First-principles data

Within r2SCAN, FeCoP2 (Pmc21) is found to have an E_hull of 4 meV atom⁻¹, an E_coh of 4.52 eV per atom, a D(EF) of 0.17 per eV per atom, a bare electronic specific heat coefficient γ of 1.56 mJ/(mol K²) and a mass density of 6.54 g/cc.
Hf3Cu4Sn2 (P-62m) was studied in r2SCAN, where its E_hull equals 62 meV atom⁻¹, its E_coh equals 4.79 eV per atom, its D(EF) equals 0.35 per eV per atom, its bare electronic specific heat coefficient γ equals 7.38 mJ/(mol K²), its mass density equals 10.99 g/cc and its ΔEf with SOC equals -0.214 eV per atom.
Within r2SCAN, Mn4GaSnC2 (P-6m2) is found to have an E_hull of 94 meV atom⁻¹, an E_coh of 4.31 eV per atom, a D(EF) of 0.46 per eV per atom, a bare electronic specific heat coefficient γ of 8.56 mJ/(mol K²), a mass density of 7.22 g/cc and a ΔEf with SOC of -0.031 eV per atom.
Within r2SCAN, Zr4Ga2CN (P-3m1) is found to have an E_hull of 78 meV atom⁻¹, an E_coh of 6.16 eV per atom, a D(EF) of 0.33 per eV per atom, a bare electronic specific heat coefficient γ of 6.16 mJ/(mol K²) and a mass density of 6.65 g/cc.
Ag14InBi (P4/mmm) was studied in r2SCAN, where its E_hull equals 43 meV atom⁻¹, its E_coh equals 2.78 eV per atom, its D(EF) equals 0.30 per eV per atom, its bare electronic specific heat coefficient γ equals 11.2 mJ/(mol K²), its mass density equals 10.35 g/cc and its ΔEf with SOC equals 0.034 eV per atom.
Th3AuC (Cmcm) was studied in r2SCAN, where its E_hull equals 0.0 meV atom⁻¹, its E_coh equals 6.28 eV per atom, its D(EF) equals 0.74 per eV per atom, its bare electronic specific heat coefficient γ equals 8.70 mJ/(mol K²), its mass density equals 12.16 g/cc and its ΔEf with SOC equals -0.540 eV per atom.
Experiment gives Hf2Be17 (rhombohedral, R-3m) a density of 4.78 g/cm³ (X-ray density). Hf2Be17 (P63/mmc) was studied in r2SCAN, where its E_hull equals 0.0 meV atom⁻¹, its E_coh equals 4.31 eV per atom, its D(EF) equals 0.13 per eV per atom, its bare electronic specific heat coefficient γ equals 6.1 mJ/(mol K²), its mass density equals 4.83 g/cc and its ΔEf with SOC equals -0.243 eV per atom.
Experimentally, Ba4Ir3O10 (P21/c) has a Sommerfeld coefficient of 17 mJ/(mol K²) (insulator, linear term from 0.2 to 2.5 K). Ba4Ir3O10 (P21/c) was studied in r2SCAN, where its E_hull equals 0.0 meV atom⁻¹, its E_coh equals 5.38 eV per atom, its D(EF) equals 0.24 per eV per atom, its bare electronic specific heat coefficient γ equals 9.5 mJ/(mol K²), its mass density equals 8.38 g/cc and its ΔEf with SOC equals -1.987 eV per atom.
LaRhZn (P-62m) was studied in r2SCAN, where its E_hull equals 22 meV atom⁻¹, its E_coh equals 4.30 eV per atom, its D(EF) equals 0.45 per eV per atom, its bare electronic specific heat coefficient γ equals 3.21 mJ/(mol K²) and its mass density equals 8.23 g/cc.
Pd12Cu3In (P4/mmm) was studied in r2SCAN, where its E_hull equals 18 meV atom⁻¹, its E_coh equals 4.11 eV per atom, its D(EF) equals 0.99 per eV per atom, its bare electronic specific heat coefficient γ equals 37.4 mJ/(mol K²) and its mass density equals 11.26 g/cc.
W4Cr3 (P6/mmm) was studied in r2SCAN, where its E_hull equals 214 meV atom⁻¹, its E_coh equals 5.83 eV per atom, its D(EF) equals 1.08 per eV per atom, its bare electronic specific heat coefficient γ equals 17.78 mJ/(mol K²), its mass density equals 15.01 g/cc and its ΔEf with SOC equals 0.210 eV per atom.
RhZn3 (Pm-3m) was studied in r2SCAN, where its E_hull equals 25 meV atom⁻¹, its E_coh equals 2.82 eV per atom, its D(EF) equals 0.47 per eV per atom, its bare electronic specific heat coefficient γ equals 4.44 mJ/(mol K²) and its mass density equals 9.24 g/cc.
CaPtInGa (C2/m) was studied in r2SCAN, where its E_hull equals 0.0 meV atom⁻¹, its E_coh equals 4.09 eV per atom, its D(EF) equals 0.39 per eV per atom, its bare electronic specific heat coefficient γ equals 3.68 mJ/(mol K²), its mass density equals 8.34 g/cc and its ΔEf with SOC equals -0.828 eV per atom.
Y2PdGa6 (Fm-3m) was studied in r2SCAN, where its E_hull equals 23 meV atom⁻¹, its E_coh equals 3.93 eV per atom, its D(EF) equals 0.24 per eV per atom, its bare electronic specific heat coefficient γ equals 5.04 mJ/(mol K²) and its mass density equals 6.96 g/cc.
Sc13Ga2 (P-1) was studied in r2SCAN, where its E_hull equals 104 meV atom⁻¹, its E_coh equals 3.98 eV per atom, its D(EF) equals 0.98 per eV per atom, its bare electronic specific heat coefficient γ equals 34.8 mJ/(mol K²) and its mass density equals 3.43 g/cc.
YCoC2 (Cc) was studied in r2SCAN, where its E_hull equals 0.0 meV atom⁻¹, its E_coh equals 6.41 eV per atom, its D(EF) equals 0.19 per eV per atom, its bare electronic specific heat coefficient γ equals 1.80 mJ/(mol K²) and its mass density equals 5.96 g/cc.
NbGa3 (I4/mmm) was studied in r2SCAN, where its E_hull equals 0.0 meV atom⁻¹, its E_coh equals 4.08 eV per atom, its D(EF) equals 0.15 per eV per atom, its bare electronic specific heat coefficient γ equals 1.40 mJ/(mol K²) and its mass density equals 8.00 g/cc.
Au4Si (Im-3m) was studied in r2SCAN, where its E_hull equals 23 meV atom⁻¹, its E_coh equals 3.67 eV per atom, its D(EF) equals 0.08 per eV per atom, its bare electronic specific heat coefficient γ equals 0.90 mJ/(mol K²), its mass density equals 14 g/cc and its ΔEf with SOC equals 0.006 eV per atom.
Within r2SCAN, half-Heusler MnCoSb (F-43m) is found to have an E_hull of 48 meV atom⁻¹, an E_coh of 3.64 eV per atom, a D(EF) of 0.68 per eV per atom, a bare electronic specific heat coefficient γ of 4.77 mJ/(mol K²), a mass density of 7.84 g/cc and a ΔEf with SOC of -0.140 eV per atom.
Ba2GaSn3 (Pmm2) was studied in r2SCAN, where its E_hull equals 81 meV atom⁻¹, its E_coh equals 3.39 eV per atom, its D(EF) equals 0.56 per eV per atom, its bare electronic specific heat coefficient γ equals 7.86 mJ/(mol K²), its mass density equals 5.68 g/cc and its ΔEf with SOC equals -0.605 eV per atom.
Y2ScIrGa3Ge2 (Amm2) was studied in r2SCAN, where its E_hull equals 3 meV atom⁻¹, its E_coh equals 4.84 eV per atom, its D(EF) equals 0.24 per eV per atom, its bare electronic specific heat coefficient γ equals 5.04 mJ/(mol K²), its mass density equals 7.53 g/cc and its ΔEf with SOC equals -0.879 eV per atom.
Within r2SCAN, Hf6ZnAl (P4/mmm) is found to have an E_hull of 44 meV atom⁻¹, an E_coh of 5.57 eV per atom, a D(EF) of 0.86 per eV per atom, a bare electronic specific heat coefficient γ of 16.16 mJ/(mol K²), a mass density of 12.12 g/cc and a ΔEf with SOC of -0.157 eV per atom.
Ag3Au3In (P63/m) was studied in r2SCAN, where its E_hull equals 46 meV atom⁻¹, its E_coh equals 3.12 eV per atom, its D(EF) equals 0.25 per eV per atom, its bare electronic specific heat coefficient γ equals 4.13 mJ/(mol K²), its mass density equals 13.64 g/cc and its ΔEf with SOC equals -0.082 eV per atom.
Ce2RhN3 (Immm) was studied in r2SCAN, where its E_hull equals 0.0 meV atom⁻¹, its E_coh equals 5.94 eV per atom, its D(EF) equals 0.47 per eV per atom, its bare electronic specific heat coefficient γ equals 6.66 mJ/(mol K²) and its mass density equals 8.49 g/cc.